Calculated properties

Li$_{2}$TlRhO$_{4}$ (P2/m)
functional: DFT-PBEsol
minimum optical phonon frequency ω$_{min}$ at the Γ point (imaginary modes negative): -145.2 1/cm

Ti2Ni (I4/mmm)
functional: DFT-r2SCAN
minimum optical phonon frequency ω$_{min}$ at the Γ point (imaginary modes negative): 176.4 1/cm

Ir$_{2}$PdLi$_{3}$ (Cmmm)
functional: DFT-r2SCAN
minimum optical phonon frequency ω$_{min}$ at the Γ point (imaginary modes negative): 14.15 1/cm

As$_{4}$SiS$_{8}$ (F$\bar{4}$3m), at 2 GPa
functional: DFT-PBEsol
minimum optical phonon frequency ω$_{min}$ at the Γ point (imaginary modes negative): 65.02 1/cm
mean electronic dielectric constant ε$_{∞}$: 11.76
static refractive index n(0) averaged over directions: 3.429
n$_{e}$ − n$_{o}$: 0.000